Calculated properties

Task: estimate the HSE06 result for P(i) in monoclinic Ga2O3.
Answer: (5+/3+) thermodynamic transition level above the valence band edge 2.65 eV and (5+/3+) thermodynamic transition level below the conduction band edge 1.56 eV

Task: estimate the HSE06 result for In(i) in InGaO3 (space group R-3) (remark: further charges may be stable).
Answer: (3+/2+) thermodynamic transition level above the valence band edge 3.27 eV, (3+/2+) thermodynamic transition level below the conduction band edge 0.15 eV, (2+/1+) thermodynamic transition level above the valence band edge 3.35 eV, (2+/1+) thermodynamic transition level below the conduction band edge 0.07 eV, (1+/0) thermodynamic transition level above the valence band edge 3.40 eV and (1+/0) thermodynamic transition level below the conduction band edge 0.02 eV

Task: estimate the DD-RSH-CAM result for O vacancy in HfZrO4 (space group P-4m2) (site 2g at 0 0.5 0.2) (remark: further charges may be stable).
Answer: (2+/0) thermodynamic transition level above the valence band edge 5.22 eV and (2+/0) thermodynamic transition level below the conduction band edge 1.72 eV

Task: estimate the HSE06 result for the V(As)–O(As) pair in AlAs (remark: the host may rearrange around O_As–v_As(+2); O_As–v_As can rearrange into a lower defect; at or just beyond a band edge in HSE06).
Answer: (4+/2+) thermodynamic transition level above the valence band edge -0.09 eV and (4+/2+) thermodynamic transition level below the conduction band edge 2.18 eV

Task: estimate the HSE06 result for interstitial H in InGa2As3 (space group Cc) (remark: further charges may be stable).
Answer: (1+/1-) thermodynamic transition level above the valence band edge 0.92 eV and (1+/1-) thermodynamic transition level below the conduction band edge 0.08 eV

Q: What does r2SCAN give for the V(Ge)–As(Si) pair in zinc-blende SiGe (ordered alloy) (remark: As_Si–v_Ge(-1) can rearrange into a lower defect; As_Si–v_Ge(-2) can rearrange into a lower defect)?
A: The (1-/2-) thermodynamic transition level above the valence band edge is 0.79 eV.

Q: What does PBE0 give for the Mg(Zr)–Mg(Zr) pair in monoclinic ZrO2 (remark: the host may rearrange around Mg_Zr–Mg_Zr(0); the host may rearrange around Mg_Zr–Mg_Zr(-1))?
A: The (0/1-) thermodynamic transition level above the valence band edge is 2.02 eV.

Task: estimate the r²SCAN+rVV10 with HSE06 band edges result for Cr(Al) in AgCd2AlTe4 (space group I-42m).
Answer: (1+/0) thermodynamic transition level above the valence band edge 0.35 eV, (1+/0) thermodynamic transition level below the conduction band edge 1.48 eV, (0/1-) thermodynamic transition level above the valence band edge 1.05 eV and (0/1-) thermodynamic transition level below the conduction band edge 0.78 eV